Computed values

Rb3Tl2InCl6 [C2/m] by HSE06 -> theoretical least direct gap 3.88 eV, theoretical band gap with spin-orbit coupling 3.65 eV, theoretical least direct gap with spin-orbit coupling 3.76 eV
Sr$_3$PoO$_6$ [P2$_1$/c] by r2SCAN -> theoretical least direct gap 2.65 eV, theoretical band gap with spin-orbit coupling 2.46 eV
K2TaNbO6 [Amm2] by HSE06 -> theoretical least direct gap 3.72 eV, theoretical band gap with spin-orbit coupling 3.44 eV [expt.: KTa0.5Nb0.5O3 (alloy): band gap 3.6 eV]
TlFeBr$_5$ [P-1] by HSE06 -> theoretical least direct gap 2.29 eV, theoretical band gap with spin-orbit coupling 2.17 eV
Cs$_4$Mg$_3$CdF$_{12}$ [R-3m] by HSE06 -> theoretical least direct gap 7.82 eV, theoretical band gap with spin-orbit coupling 7.72 eV
LiTl$_3$Pu$_2$S$_6$ [C2/m] by HSE06 -> theoretical least direct gap 1.31 eV
Li$_3$In(PO$_4$)$_2$ [C2/m] by HSE06 -> theoretical least direct gap 5.77 eV, theoretical band gap with spin-orbit coupling 5.59 eV
CrBr$_2$Cl [C2/m] by r2SCAN+U+rVV10 -> theoretical least direct gap 2.08 eV
Fr$_3$K(TeO$_3$)$_2$ [P-3m1] by r2SCAN+rVV10 -> theoretical least direct gap 3.79 eV, theoretical band gap with spin-orbit coupling 3.66 eV, theoretical least direct gap with spin-orbit coupling 3.73 eV
Cs$_2$EuBr$_4$ [I4/mmm] by r2SCAN+rVV10 -> theoretical least direct gap 1.05 eV
KNaCe$_2$Se$_4$ [P2/m] by HSE06 -> theoretical least direct gap 2.99 eV
RaAg2SiS4 [I222] by HSE06 -> theoretical least direct gap 2.43 eV, theoretical band gap with spin-orbit coupling 2.02 eV, theoretical least direct gap with spin-orbit coupling 2.43 eV
Cs$_2$BeSe$_2$ [Cmmm] by HSE06 -> theoretical least direct gap 3.67 eV, theoretical band gap with spin-orbit coupling 3.65 eV
SrAgBeF$_5$ [Cmcm] by HSE06 -> theoretical least direct gap 4.29 eV, theoretical band gap with spin-orbit coupling 4.25 eV
FrLiPo [P4/nmm] by HSE06 -> theoretical least direct gap 1.97 eV, theoretical band gap with spin-orbit coupling 1.06 eV, theoretical least direct gap with spin-orbit coupling 1.20 eV